compound, symmetry, method, result
orthorhombic copper antimony disulphide, Pnma, DFT-r2SCAN, volume of the conventional unit cell (Z = 4) 356.8 Å³
orthorhombic TiAu5Zn4, Pmmm, DFT-r2SCAN, unit-cell volume (Z = 2) 317.8 Å³; volume per atom 15.89 Å³